compound, symmetry, functional, remark, result
CuGe2P3, Cc, r2SCAN+rVV10, -, net moment per formula unit 0.00 μB
MnAl3O6, R3, DFT-PBE, another spin order may be lower, total spin moment per formula unit 4.0 μB
GaCuPd₃, "Cmcm, #63", r2SCAN+rVV10, -, total magnetic moment per formula unit 0.00 μB
C₁₂H₂₀CoN₂O₁₂, "C2/m, #12", HLE16, another spin order may be lower, total magnetic moment 3.00 μB/formula unit
NaAgBrCl, P-6m2, HSEsol, -, magnetic moment 0.00 μB per formula unit
Pd4Ni3Ga, I4/mmm, DFT (LDA), another spin order may be lower, net moment 2.31 μB per formula unit
Ga₆Ni₉Li₂Ge₂, "R-3m, #166", DFT-r2SCAN, -, magnetic moment per formula unit 0.00 μB
AlB2-type CrB₂, -, DFT-r2SCAN, other calculations of this phase find no net moment, magnetic moment 2.01 μB per formula unit
Pr₂NBr₂F, "Ibam, #72", optB86b-vdW, 4f moments left out, magnetic moment per formula unit 0.00 μB
Fe₂B₃, "Cmcm, #63", r2SCAN+rVV10, other calculations of this phase find no net moment, magnetic moment 4.01 μB/formula unit
SnAg₂CoSe₄, "I-4, #82", DFT (LDA), not the ground state, total spin moment per formula unit 2.56 μB
Co₂P, "Fm-3m, #225", DFT-PBEsol, -, net magnetic moment 0.00 μB per formula unit
PtIr₃Eu₂, "R-3m, #166", mBEEF, another spin order may be lower, total magnetic moment 12.99 μB/formula unit
Sc₂₁CsAs₁₈Te₆, "P-31m, #162", r2SCAN+rVV10, -, total magnetic moment per formula unit 0.00 μB
RhCuF₆, "P-31c, #163", DFT-r2SCAN, -, total spin moment 2.0 μB per formula unit
TaCaN₂, "Fd-3m, #227", DFT-r2SCAN, -, total spin moment per formula unit 0.00 μB
Ti₂MgB₆, "C2/m, #12", DFT-r2SCAN, -, net moment 0.00 μB per formula unit
AlFeRuHf, "F-43m, #216", optB86b-vdW, other calculations of this phase find no net moment, magnetic moment 0.73 μB/formula unit
CoP₂O₆, "P-31m, #162", WC, not the ground state, magnetic moment 3.00 μB per formula unit
Al₂Ni₃, "P4/mmm, #123", DFT-PBE, -, net moment per formula unit 0.11 μB
SnMgBi₂O₆, "R3, #146", r2SCANh, -, total magnetic moment per formula unit 0.00 μB
Ti₃Zr₅N₈, "R-3m, #166", DFT-r2SCAN, -, total magnetic moment 0.00 μB/formula unit
VSeTe, P3m1, r2SCAN+rVV10, -, net moment per formula unit 1.20 μB
Y₅Ge₂Sb₂, "Cmce, #64", DFT-r2SCAN, the magnetic order is undecided, net magnetic moment 0.00 μB per formula unit
kroehnkite Na₂Cu(SO₄)₂·2H₂O, -, DFT-r2SCAN, -, net magnetic moment 1.00 μB/formula unit
Co₂GeWO₇, "Cm, #8", DFT-PBE, another spin order may be lower, total spin moment per formula unit 6.00 μB
ScGdO₃, "Pnma, #62", r2SCAN+D4, in its own antiferromagnetic order, magnetic moment 0.00 μB per formula unit
MgLiBr₃, "R-3, #148", r2SCAN+rVV10, -, net moment 0.00 μB per formula unit
Tc₇Np₄Ge₆, "Im-3m, #229", DFT-r2SCAN, -, net moment per formula unit 8.10 μB
InLuSe₂, "R-3m, #166", r2SCAN+rVV10, -, total magnetic moment 0.00 μB/formula unit
CaIrO4, P21/c, DFT (LDA), -, net magnetic moment per formula unit 0.00 μB
Zr₇MgO₁₅, "P-1, #2", DFT-r2SCAN, -, magnetic moment 0.00 μB/formula unit